Simulation summary

crystal & space group & functional & r2SCAN-calculated ε$_{inf}$ \\
\hline
Hg$_2$CdZnS$_4$ & Pmm2, no. 25 & DFT (r2SCAN) & 7.37 \\
ZnTe$_2$ & P$\bar{4}$2$_1$m, no. 113 & DFT (r2SCAN) & 8.75 \\
Na2In2GeS6 & Cc & DFT (r2SCAN) & 4.40 \\
BaSm$_2$O$_4$ & Pnma, no. 62 & DFT (r2SCAN) & 4.15 \\
BaYAlTiO6 & Pc & DFT (r2SCAN) & 4.61 \\